Crystal  Space group  System  Theory  Remark  Result
Hg2BeTe3  Cmc21  Te on Hg's site, in the growth that favours it most  r²SCAN+rVV10 with HSE06 band edges  further charges may be stable  defect formation energy ΔH_D,q (q = +2, E_F = E_V) 1.09 eV; defect formation energy ΔH_D,q (q = +1, E_F = E_V) 1.16 eV; defect formation energy ΔH_D,q (q = 0, E_F = E_V) 1.33 eV; defect formation energy ΔH_D,q (q = -1, E_F = E_V) 2.28 eV; defect formation energy ΔH_D,q (q = -2, E_F = E_V) 3.14 eV
AlCdRh₄Sc₂  P4/mmm  on the lattice of Sc2Rh4TlAl  hybrid DFT (HSE06)  -  calculated VBM–CBM gap 0.00 eV
a-HfO₂  -  Cu interstitial, mean over sites  hybrid DFT (HSE06)  this method missed its lab check; a learned potential made the glass; often inside a band  vertical level position in the gap measured from E_V, charge change +2 to +3 -0.62 eV; vertical charge transition level below the CBM, charge +2 to +3 6.20 eV
C12H26Br2CaN6O8  P-1  -  r²SCAN+rVV10  -  density of states effective mass for electrons 3.1 m_0; N_c at 300 K 1.4e+20 per cm³; gap to the next-higher conduction band 0.09 eV; hole effective mass m_h* 7.2 m_0; hole density-of-states effective mass 7.2 m_0; effective density of states at the valence band edge at 300 K 4.9e+20 per cm³